- CaScSi [I4/mmm, #139]: r2SCAN ρ_calc 2.56 g cm⁻³, decomposition energy (negative if stable) 67 meV per atom, crystal binding energy relative to isolated atoms 4.18 eV per atom, total density of states (TDOS) at E_F 0.42 per eV per atom
- MgNi₂H₄ [I4/mmm, #139]: r2SCAN ρ_calc 4.74 g cm⁻³, crystal binding energy relative to isolated atoms 2.95 eV per atom, total density of states (TDOS) at E_F 0.24 per eV per atom